Simulation summary

GGA-PBEsol gives trigonal Pb₂BO₃Br in P321 a hole mass (harmonic mean over directions) of 1.069 m_e, a shear modulus (Hill average) of 15.17 GPa, a Young's modulus (Hill average) of 39.46 GPa, an elastic constant C11 of 72.12 GPa and an elastic constant C12 of 41.54 GPa.

BLYP predicts that MgHgCd2Se4 in P2221 (2 + 2 superlattice) has a hole mass (harmonic mean over directions) of 0.190 m_e.

vdW-DF3-opt2 gives orthorhombic C₃H₂₀N₄O₁₀ in Fmm2 (P = 1 GPa) (remark: doubtful) a hole mass (harmonic mean over directions) of 5.729 m_e.

GLLB-SC predicts that monoclinic Ba₂Ca₂SeSTe₂ in Pm (SL with (m, n) = (1, 1)) has a hole mass (harmonic mean over directions) of 0.543 m_e.